When yttrium diselenide [#2] is calculated with M06-SX, the calculated Eg is 2.7 eV.
When Ag2HfWO6 [#146] is calculated with r²SCANh, the calculated Eg is 3.3 eV.